Calculated properties

Formula, Symmetry, Case, Method, Remark, Result
orthorhombic HfTa3Nb4, #65, -, PBEsol, -, electronic density of states near the Fermi level (within about 0.4 eV) 1.444 states/eV per atom; E − E(P4/mmm ordering) -2.222 meV atom⁻¹
tetragonal Ca4Cd4Si3Ge, #107, -, r²SCAN+D3(BJ)-ATM, doubtful, electronic density of states near the Fermi level (within about 0.4 eV) 0.185 states/eV per atom
gamma2-Mn5Al8, R3m, "Ta substituting for Mn (next to 7 Al and 5 Mn), 1 in 10", HISS, -, electronic density of states near the Fermi level (within about 0.4 eV) 0.342 states/eV per atom; spin polarization around the Fermi energy -12.52 %; total spin magnetic moment of the cell 30.44 μ_B; highest spin moment of any atom 3.941 μ_B
monoclinic KHf2PbO6, #15, using the KTi2PbO6 cell parameters, LDA, -, electronic density of states near the Fermi level (within about 0.4 eV) 0.197 states/eV per atom